According to r²SCAN shifted to the HSE06 gap, Ca6Si2O (space group Fm-3m) has a refractive index at long wavelengths of 3.74, an electronic permittivity of 14.0, a refractive index at 589 nm of 3.47, an onset of direct absorption at 1 per μm of 0.80 eV, a computed onset above band gap of 0.07 eV and an onset of direct absorption at 10 per μm of 1.25 eV.
At the SevenNet-l3i5 (machine-learned potential) level, Hf3Co2Cu (space group P4/mmm) shows a volume of 16.1 Å³ per atom.
At the DFT (r2SCAN) level, Ca₄AgSn₃ (space group P4/mmm, no. 123) shows an interband ε2 (3 eV) of 8.1 and an interband ε2 (5 eV) of 4.7.
At the hybrid DFT (HSE06) level, Ag₃SeF₈ (space group C222, no. 21) shows a sizes of the largest moments within atomic spheres (Ag) of 0.48 μB and a sizes of the largest moments within atomic spheres (F) of 0.13 μB.